Calculated properties

ordered Hf0.2Zr0.8Se2 (C2/m)
functional: HSE06+D3
calculated smallest valence-to-conduction band gap at the same k-point: 1.102 eV